DFT results

We ran DFT (PBEsol) on Ba4BiAsO8 (No. 65) (+1.5% strain along the [100] axis, no transverse cell relaxation) and found that its lowest zone-center optical phonon frequency (negative if imaginary) is -61.50 cm⁻¹.
When MgBeSn2P2As2 (No. 1) (+1% (001) biaxial strain) is calculated with DFT (PBEsol), the lowest zone-center optical phonon frequency (negative if imaginary) is 74.39 cm⁻¹.
We ran DFT (PBEsol) on MgTlO6Cl (P312) and found that its lowest zone-center optical phonon frequency (negative if imaginary) is 48.89 cm⁻¹.
We ran DFT-LDA on B2Cl3I3 (P-6) (at 1 GPa) and found that its lowest zone-center optical phonon frequency (negative if imaginary) is 42.25 cm⁻¹.